{"compound": "Ba4GaSn3", "space_group": "Pmm2", "method": "DFT (r2SCAN)", "second-order elastic constant C11 [GPa]": 57.3, "second-order elastic constant C12 [GPa]": 18.7, "second-order elastic constant C13 [GPa]": 13.3, "second-order elastic constant C22 [GPa]": 56.5, "second-order elastic constant C23 [GPa]": 18.2, "second-order elastic constant C33 [GPa]": 50.5}
{"compound": "LiFeF4", "space_group": "#15", "method": "r2SCAN+U", "second-order elastic constant C46 [GPa]": 0.3}
{"compound": "ordered LaSe1.75S0.25", "space_group": "#1", "method": "r2SCAN+rVV10", "second-order elastic constant C45 [GPa]": -0.5, "second-order elastic constant C46 [GPa]": -0.1, "second-order elastic constant C56 [GPa]": -1.5}
{"compound": "La8Rh5Ag", "space_group": "#82", "method": "DFT (r2SCAN)", "second-order elastic constant C16 [GPa]": -0.8}
{"compound": "La2ZnGe", "space_group": "P21/m", "method": "DFT (r2SCAN)", "second-order elastic constant C46 [GPa]": 8.9}
{"compound": "Na2Cu2ZrS4", "space_group": "#12", "method": "DFT (r2SCAN)", "second-order elastic constant C46 [GPa]": 6.5}
{"compound": "Ru5GaAl6", "space_group": "#71", "method": "DFT (r2SCAN)", "second-order elastic constant C11 [GPa]": 370, "second-order elastic constant C12 [GPa]": 109, "second-order elastic constant C13 [GPa]": 112, "second-order elastic constant C22 [GPa]": 289, "second-order elastic constant C23 [GPa]": 166, "second-order elastic constant C33 [GPa]": 344}
{"compound": "CaAuSi2", "space_group": "P21/m", "method": "DFT (r2SCAN)", "second-order elastic constant C46 [GPa]": -1.9}
{"compound": "CrCoSi", "space_group": "#62", "method": "DFT (r2SCAN)", "second-order elastic constant C11 [GPa]": 252, "second-order elastic constant C12 [GPa]": 103, "second-order elastic constant C13 [GPa]": 96.4, "second-order elastic constant C22 [GPa]": 321, "second-order elastic constant C23 [GPa]": 95.7, "second-order elastic constant C33 [GPa]": 373}
{"compound": "Y8PtIn2", "space_group": "#12", "method": "DFT (r2SCAN)", "second-order elastic constant C46 [GPa]": 7.1}
{"compound": "YMnIr", "space_group": "Imma", "method": "DFT (r2SCAN)", "second-order elastic constant C11 [GPa]": 173, "second-order elastic constant C12 [GPa]": 66.5, "second-order elastic constant C13 [GPa]": 119, "second-order elastic constant C22 [GPa]": 253, "second-order elastic constant C23 [GPa]": 77.9, "second-order elastic constant C33 [GPa]": 205}
{"compound": "MgIn2IrO6", "space_group": "R3", "method": "DFT (r2SCAN)", "second-order elastic constant C15 [GPa]": -11.3}